SbClF$_{8}$ in #2 / r2SCAN+rVV10 / formation energy relative to the convex hull 0.0 meV/atom / crystal binding energy relative to isolated atoms 2.93 eV per atom / ρ 3.67 g/cm^3 / E$_{form}$ (SOC) -1.803 eV per atom; vs observed: density = 3.28 g/cm³ (single crystal, X-ray density, X-ray diffraction)
Mg2SnSiP4 in I-4 / hybrid DFT (HSE06) / electronic contribution to the dielectric constant 7.66 / optical index n 2.77 / optical birefringence 0.078 / optical reflectivity at photon energies below E$_{g}$ 0.220 / electronic dipole polarizability 30.1 Å³ per formula unit
CaRh3Sn2 in P6/mmm / DFT (r2SCAN) / Ca 3d PDOS at E$_{F}$ (states/eV/Ca atom) 0.11 / Rh 4d PDOS at E$_{F}$ (states/eV/Rh atom) 0.49 / Sn 5s PDOS at E$_{F}$ (states/eV/Sn atom) 0.033 / Sn 5p PDOS at E$_{F}$ (states/eV/Sn atom) 0.29
GdPd in #63 / DFT (r2SCAN) / reflectivity (450 nm) 42 % / reflectivity (550 nm) 51 % / reflectivity (633 nm) 50 % / reflectivity (650 nm) 50 %